Computed values

With r²SCAN + SOC, we obtain for Cu2B2SeS3 in C2 a valence spin splitting of 4 meV, a valence spin splitting coefficient α of 0.15 eV Å and a conduction spin splitting of 0.00 meV. Calculations on SnCuLaSeS2 in Cmcm, #63 with r²SCAN + SOC yield a valence spin splitting of 0.00 meV, a valence spin splitting coefficient α of 0.00 eV Å, a conduction spin splitting of 0.00 meV and a conduction spin splitting coefficient α of 0.00 eV Å. Calculations on LiTlZnSe2 in C2/m with r²SCAN + SOC yield a valence spin splitting of 0.00 meV, a valence spin splitting coefficient α of 0.00 eV Å, a conduction spin splitting of 0.00 meV and a conduction spin splitting coefficient α of 0.00 eV Å. With r²SCAN + SOC, we obtain for In2Ba3TeO9 in P-3m1, #164 a valence spin splitting of 0.00 meV, a valence spin splitting coefficient α of 0.00 eV Å, a conduction spin splitting of 0.00 meV and a conduction spin splitting coefficient α of 0.00 eV Å. Calculations on Ti2PdPtGe2 in Pm with r²SCAN + SOC yield a valence spin splitting of 0.00 meV, a conduction spin splitting of 9 meV and a conduction spin splitting coefficient α of 0.14 eV Å. Calculations on KRb2H3 in Immm, #71 with r²SCAN + SOC yield a valence spin splitting of 0.00 meV, a valence spin splitting coefficient α of 0.00 eV Å, a conduction spin splitting of 0.00 meV and a conduction spin splitting coefficient α of 0.00 eV Å. Calculations on Na2Zn3Se4O12 in C2/c, #15 with r²SCAN + SOC yield a valence spin splitting of 0.00 meV, a valence spin splitting coefficient α of 0.00 eV Å, a conduction spin splitting of 0.00 meV and a conduction spin splitting coefficient α of 0.00 eV Å. Calculations on C13H10N2O6 in P-1, #2 with r²SCAN + SOC yield a valence spin splitting of 0.00 meV, a valence spin splitting coefficient α of 0.00 eV Å, a conduction spin splitting of 0.00 meV and a conduction spin splitting coefficient α of 0.00 eV Å. With r²SCAN + SOC, we obtain for Tl3Ge2Br7 in I4/mmm, #139 a valence spin splitting of 0.00 meV, a valence spin splitting coefficient α of 0.00 eV Å, a conduction spin splitting of 0.00 meV and a conduction spin splitting coefficient α of 0.00 eV Å. With r²SCAN + SOC, we obtain for Ta2O5 in Pbam, #55 a valence spin splitting of 0.00 meV, a valence spin splitting coefficient α of 0.00 eV Å, a conduction spin splitting of 0.00 meV and a conduction spin splitting coefficient α of 0.00 eV Å. Calculations on Zn4P6N12S in I-43m, #217 with r²SCAN + SOC yield a valence spin splitting of 0.00 meV and a conduction spin splitting of 0.00 meV. Calculations on CrInO4Cl in C2/m, #12 with r²SCAN + SOC yield a valence spin splitting of 0.00 meV, a valence spin splitting coefficient α of 0.00 eV Å, a conduction spin splitting of 0.00 meV and a conduction spin splitting coefficient α of 0.00 eV Å. Calculations on Ra2Sr2Sb2O in I4/mmm with r²SCAN + SOC yield a valence spin splitting of 0.00 meV, a valence spin splitting coefficient α of 0.00 eV Å, a conduction spin splitting of 0.00 meV and a conduction spin splitting coefficient α of 0.00 eV Å. With r²SCAN + SOC, we obtain for BiKGeO4 in P21/m, #11 a valence spin splitting of 0.00 meV, a valence spin splitting coefficient α of 0.00 eV Å, a conduction spin splitting of 0.00 meV and a conduction spin splitting coefficient α of 0.00 eV Å. With r²SCAN + SOC, we obtain for Na4SiSe4 in Pnma, #62 a valence spin splitting of 0.00 meV, a valence spin splitting coefficient α of 0.00 eV Å, a conduction spin splitting of 0.00 meV and a conduction spin splitting coefficient α of 0.00 eV Å. Calculations on AgCsSe4 in P212121, #19 with r²SCAN + SOC yield a valence spin splitting of 13 meV and a conduction spin splitting of 3 meV.